RbAlAs2S5 (#1), Ge_As / the study of a defect (r²SCAN, against HSE06's band edges, with one trapped carrier's self-interaction removed) / dopant formation energy at mid-gap 0.81 eV